At the HSE level, Gd1 K1 Na1 O5 Ta1 (P4/nmm, #129) shows a calculated direct band gap of 4.86 eV and a calculated band gap with SOC of 4.85 eV.
At the r²SCAN level, Al2 Co1 Ni1 (P4/mmm, #123) shows an absorptive part ε2 of the complex permittivity for 633 nm light of 10.
According to PET-MAD-S 1.6+D3(BJ) (machine-learned potential), Mg8 S1 Se1 Te6 (Pm, #6) (+1% uniaxial strain along [010]) has a volume per atom of 30.7 Å³/atom.
According to optB88-vdW, ordered ScP₀.₅As₀.₅ (P6₃/mmc, #194) has a ΔEf of -1.49 eV per atom.
According to r²SCAN, S8 Sc3 Zr2 (C2/m, #12) has an average Bader volume of Sc of 10.1 Å³, an average Bader volume of Zr of 13.1 Å³ and an average Bader volume of S of 28.2 Å³.
At the r2SCAN shifted to the HSE06 gap+SOC level, YbBr2 (Pbcn) shows a calculated offset of the absorption onset above the band gap of 0.16 eV, a direct optical absorption onset E_onset at 10 μm⁻¹ of 3.34 eV, an α_direct at λ = 589 nm of 0.00 per μm and an ideal solar cell efficiency η (thickness L = 0.5 μm, direct absorption) of 7.4 %.
According to r2SCAN with HSE06 band edges, a missing O atom (VO) in B1 Ba1 F1 O3 Zn1 (P6̄, #174) (in the growth that favours it most) (remark: further charges may be stable) has a formation energy (charge +2, Fermi level at VBM) of -3.61 eV, a formation energy (charge +1, Fermi level at VBM) of -0.29 eV and a formation energy (charge 0, Fermi level at VBM) of 2.27 eV.
According to r²SCAN, a neutral Zn-on-Mg antisite defect (ZnMg) (next to 1 Ir, 3 Mg and 12 Zn) in Ir1 Mg3 Zn8 (P3m1, #156) (36-atom cell) has an average outward displacement of the defect's nearest neighbors of -0.010 Å and a maximum atomic displacement in the host lattice of 0.061 Å.
At the r²SCAN level, La4 N2 S1 (C2/m, #12) shows an average partial charge on lanthanum by Bader partitioning of 1.28 e, an average partial charge on nitrogen by Bader partitioning of -1.82 e and an average partial charge on sulfur by Bader partitioning of -1.45 e.
According to r2SCAN+rVV10, Cl6 K1 Re1 Tl1 (P3̄1c, #163) has a hull distance of 91 meV per atom, a cohesive energy (E_coh) of 3.43 eV per atom, a crystal density of 3.96 g/cm³ and a formation energy per atom including spin-orbit coupling of -1.278 eV per atom.
At the r2SCAN+SOC level, n-type conduction in Mg1 S4 Ta2 (Imm2, #44) (remark: The undoped crystal's own electrons and holes change the coefficient by 10 μV/K or more up to 10¹⁸ per cm³ at 300 K, up to 10¹⁹ at 600 K and up to 10²⁰ at 900 K, and the second set's often at heavier doping and lower temperature too. Those values hang on the gap, and on giving electrons and holes the same relaxation time. r2SCAN usually makes a gap too narrow. HSE06 gives these bands a gap of 0.48 eV) shows a maximum PF/τ at 300 K with a Seebeck coefficient of at least 100 μV/K in magnitude of 16 ×10¹⁰ W/(m K² s).
According to RPA@PBEsol, Fe2 Ge1 V1 (I4/mmm, #139) (remark: doubtful: it includes the strain energy of another functional's geometry) has a ΔEf of -0.21 eV per atom.
At the MACE-MPA-0 (machine-learned potential) level, Cd2ScPd2 (C2/m) (remark: doubtful) shows a ΔEf of -0.55 eV per atom.
According to r²SCAN, MgAgAs-type HoAuSn (at 600 K) has a phonon frequency at 50% of cumulative κ_lat (grain size 100 nm) of 57 1/cm and a phonon frequency at 90% of cumulative κ_lat (grain size 100 nm) of 123 1/cm.
According to HSE, Na2USnCl8 (P2/m) has a calculated E_gap of 2.11 eV.
At the r2SCAN+rVV10 level, C6H7BrO3 (P212121) shows a NN H–O separation of 0.99 Å, a NN C–H separation of 1.08 Å, a minimum C–C interatomic distance of 1.33 Å, a NN C–O separation of 1.42 Å and a NN C–Br separation of 1.91 Å.
According to r2SCAN+rVV10 shifted to the HSE06 gap, Br4 Cl2 Cs2 Sn1 (C2/m, #12) has a direct optical absorption onset E_onset at 1 μm⁻¹ of 3.13 eV, a calculated offset of the absorption onset above the band gap of 0.36 eV, a direct optical absorption onset E_onset at 10 μm⁻¹ of 3.85 eV, an α_direct at λ = 589 nm of 0.00 per μm and an ideal solar cell efficiency η (thickness L = 0.5 μm, direct absorption) of 3.0 %.
According to r²SCAN, Bi1 Ga1 La1 Sb1 (C222₁, #20) has a lattice parameter along the a axis of 4.454 Å, a b-axis length of 23.37 Å, a lattice constant c of 4.466 Å, a crystal density of 7.707 g/cm³ and an average nearest-neighbour interatomic distance of 2.969 Å.
At the r2SCAN+rVV10 level, Br6 Fr2 Sb1 Tl1 (Fm3̄m, #225) shows a highest-frequency Br NQR line of 95.6 MHz.
According to r²SCAN, Ga1 Mn3 N1 (Pm3̄m, #221) has an elastic stiffness constant C11 of 220 GPa, an elastic stiffness constant C12 of 49.6 GPa and an elastic stiffness constant C44 of 56.5 GPa.
According to HSE06+SOC, electrons in Bi3O4F (R-3m) has a Seebeck coefficient α for a doping density of 1e+18/cm³ at 900 K of -764 μV/K, a Seebeck coefficient α for a doping density of 1e+19/cm³ at 900 K of -566 μV/K, a Seebeck coefficient α for a doping density of 1e+20/cm³ at 900 K of -368 μV/K and a Seebeck coefficient α for a doping density of 1e+21/cm³ at 900 K of -174 μV/K.
At the r²SCAN level, Al3 Hf3 Ti2 (P6₃/mcm, #193) shows a modulus of rigidity (G) of 75.2 GPa, a Young's modulus E of 187 GPa, a Poisson ratio of 0.24, a crystal density of 7.91 g/cm³, an inverse volume compressibility of 119 GPa and a universal anisotropy of 0.05.
At the r2SCAN+U level, Mn3 O8 Zn2 (P6₃mc, #186) (at 300 K) shows a median free path of the heat carriers of 69 nm, a median vg (heat carriers) of 3.6 km s⁻¹ and a median τ of heat-carrying phonons of 16 ps.
According to Meep, on r2SCAN, MgTa2N3 (P63/mcm) has a wire-grid polarisation extinction ratio for 248 nm light of 37.5 dB and a TM transmittance of the wire-grid polarizer at 248 nm of 42 %.
According to r2SCAN+rVV10, P3121 BeF2(10-11) on F-43m GaAs(110) has a separation work of 0.316 J m-2, a shortest film–substrate distance of 2.15 Å and an interface dipole of 0.316 eV.
According to r²SCAN, Hf4CoRu3 (Pmmm) has a logarithmic volume derivative of the magnetic moment of 1.85 and an inverse volume compressibility of 193 GPa.
At the r²SCAN level, H1 La1 O1 Se1 (P2₁/m, #11) shows a magnitude of e²qQ/h at the O site of 7.10 MHz, a highest-frequency O NQR line of 2.13 MHz, a main component Vzz of the EFG tensor at H of 4.13 ×10²¹ V/m², a H quadrupolar asymmetry parameter ηQ of 0.01, a magnitude of e²qQ/h at the H site of 0.286 MHz and a highest-frequency H NQR line of 0.215 MHz.
At the GGA-PBEsol level, the (100) surface of Al2 Ni2 Y1 (I4/mmm, #139) (4.0 Å film) shows a workfunction of 3.91 eV.
At the GGA-PBEsol level, Pb1 Te2 (Pa3̄, #205) shows a lowest ω_opt(Γ) (< 0 if imaginary) of 10.25 1/cm.
At the r2SCAN+U level, Co1 F6 Rb1 Ru1 (P1̄, #2) shows a Weiss temperature θW of -36 K.
At the HSE level, the (100) surface of C4H10N2O10Zn (C2/c) (ending in O over 2 H, from the bulk band edges) shows an E_vac − E_VBM of 8.32 eV.
At the HSE06+SOC level, positive charge carriers (holes) in ordered Ga₀.₂₅Al₀.₇₅N (P4̄3m, #215) shows a Seebeck coefficient α for a doping density of 1e+18/cm³ at 300 K of 722 μV/K, a Seebeck coefficient α for a doping density of 1e+19/cm³ at 300 K of 524 μV/K, a Seebeck coefficient α for a doping density of 1e+20/cm³ at 300 K of 326 μV/K and a Seebeck coefficient α for a doping density of 1e+21/cm³ at 300 K of 138 μV/K.